Computed values

r²SCAN+U predicts that magnesium titanium oxide (MgTi₁₁O₂₀) [Cm, no. 8] has a dE_g/dP of -19.0 meV/GPa, a calculated volumetric deformation potential of the energy gap of 3.31 eV, a normalized volume derivative of the magnetic moment, (V/M)(dM/dV) of 0.12 and a modulus of hydrostatic compression of 174 GPa.

r²SCAN predicts that Ca₅Sn₃ intermetallic [I4/mcm, no. 140] has an absorptance averaged over the solar spectrum in the opaque limit of 53 %, a visible light transmittance of a 10 nm film of 18 %, a hyperbolic spectral bandwidth Δ(ħω) of 0.00 eV and a mean interband ε″ (800–2500 nm) of 7.3.

HSE06 predicts that MoCo₂ intermetallic [Fd3̄m, no. 227] has an average DOS within approximately ±0.2 eV of the Fermi level of 0.363 states/eV per atom, a spin polarization near the Fermi level of 5.95 % and a largest on-site spin moment of 2.116 μ_B.

r²SCAN+rVV10 shifted to the HSE06 gap gives Er2H2I3Cl [P3m1] a n(E ⊥ c) at 589 nm of 2.36 and a real part of the refractive index for E ∥ c at 589 nm of 2.30.

r²SCAN predicts that scandium gallium germanide (Sc₃Ga₄Ge₂) [P6̄2m, no. 189] has a hyperbolic spectral bandwidth Δ(ħω) of 0.00 eV and a mean interband ε″ (800–2500 nm) of 44.

r²SCAN+U+rVV10 predicts that perovskite LaVO₃ [Pnma, no. 62] has a bulk elastic modulus of 182 GPa.

r²SCAN shifted to the HSE06 gap+SOC predicts that lead yttrium indium chloride (PbYInCl₆) [P3̄1c, no. 163] has a n(E ⊥ c) at 589 nm of 2.01 and a real part of the refractive index for E ∥ c at 589 nm of 1.95.

r²SCAN's bands fitted to HSE06's (with spin-orbit coupling) predicts that NbTe₃Br [C2/c, no. 15] (temperature: 600, bands: hse06, carriers: electrons, doping: 19) has a band gap used in the calculation (HSE06 with spin-orbit coupling) of 1.07 eV.